DFT results

CaCo<sub>4</sub>In<sub>6</sub> in No. 121
functional: r2SCAN
E_above_hull: 81 meV atom⁻¹
crystal binding energy relative to isolated atoms: 3.30 eV/atom
total DOS at the Fermi energy: 0.15 per eV per atom
bare linear specific-heat coefficient γ<sub>b</sub>: 4.0 mJ/(mol K²)
mass density: 7.34 g/cm^3

SrCuP2 in Cmcm
functional: r2SCAN
E_above_hull: 90 meV atom⁻¹
crystal binding energy relative to isolated atoms: 3.81 eV/atom
total DOS at the Fermi energy: 0.26 per eV per atom
bare linear specific-heat coefficient γ<sub>b</sub>: 2.40 mJ/(mol K²)
mass density: 4.72 g/cm^3

CrFeRh<sub>4</sub>Ga<sub>2</sub> in No. 123
functional: r2SCAN
E_above_hull: 0.0 meV atom⁻¹
crystal binding energy relative to isolated atoms: 4.98 eV/atom
total DOS at the Fermi energy: 0.24 per eV per atom
bare linear specific-heat coefficient γ<sub>b</sub>: 4.56 mJ/(mol K²)
mass density: 10.13 g/cm^3

MgIrRhAl in No. 216
functional: PBEsol+DMFT
γ: 2.524 mJ/(mol K²)

V<sub>4</sub>Zr in No. 87
functional: PBEsol+DMFT
γ: 26.460 mJ/(mol K²)

tetragonal PdO in No. 131
functional: r2SCAN
C<sub>V</sub> at 50 K: 6.4 J/(mol K)
C<sub>V</sub> at 100 K: 16.6 J/(mol K)
C<sub>V</sub> at 200 K: 30.2 J/(mol K)
C<sub>V</sub> at 298 K: 38.2 J/(mol K)
C<sub>V</sub> at 600 K: 46.4 J/(mol K)
C<sub>V</sub> at 1000 K: 48.6 J/(mol K)
experimental value: heat capacity 7.53 cal/(mol K) (298 K)

YAgIn in P-6m2
functional: r2SCAN
E_above_hull: 12 meV atom⁻¹
crystal binding energy relative to isolated atoms: 3.63 eV/atom
total DOS at the Fermi energy: 0.64 per eV per atom
bare linear specific-heat coefficient γ<sub>b</sub>: 4.53 mJ/(mol K²)
mass density: 7.32 g/cm^3

LaAu<sub>10</sub>Zn<sub>2</sub> in No. 69
functional: r2SCAN
E_above_hull: 21 meV atom⁻¹
crystal binding energy relative to isolated atoms: 3.49 eV/atom
total DOS at the Fermi energy: 0.28 per eV per atom
bare linear specific-heat coefficient γ<sub>b</sub>: 8.6 mJ/(mol K²)
mass density: 15.35 g/cm^3
formation energy per atom including spin-orbit coupling: -0.329 eV/atom